Task: estimate the r2SCAN meta-GGA result for Hf2CrB2 [P4/mbm].
Answer: Cr-projected spin moment magnitude from a calculation with spin-orbit coupling 1.84 μB

Task: estimate the r2SCAN meta-GGA result for CrCmO4Cl [C2/m].
Answer: magnitude of the Cm spin magnetic moment with spin-orbit coupling 6.25 μB

Q: What does r²SCAN+rVV10 give for PtSb$_4$U$_2$ [No. 115]?
A: The U-projected spin moment magnitude from a calculation with spin-orbit coupling is 2.17 μB.

Q: What does r2SCAN meta-GGA give for BaCo$_4$Sn$_6$ [No. 121]?
A: The Co-projected spin moment magnitude from a calculation with spin-orbit coupling is 0.63 μB and the total spin moment M$_{spin}$ with spin–orbit coupling (SOC) is 1.99 μB per formula unit.